Calculations on zircon-type lutetium vanadate with DFT (r2SCAN) yield a unit-cell volume (24 atoms) of 307.9 Å³ and a volume per atom of 12.83 Å³.
Calculations on Y2Sc2AlInN6 [C2] with DFT-PBE yield a conventional cell volume of 299.3 Å³ and a number of formula units Z of 2.